r2SCAN+rVV10 predicts that Ni3Cr2S6 (R-3, no. 148) has a net moment of 0.36 μB per atom. DFT (r2SCAN) predicts that Na2O2 (P-62m, no. 189) has a net moment of 0.00 μB per atom. r2SCAN+U+rVV10 gives Lu6CoI12 (R-3, no. 148) a net moment of 0.00 μB per atom. DFT (r2SCAN) gives SmIr2B2 (Fddd, no. 70) (remark: 4f moments left out) a net moment of 0.00 μB per atom.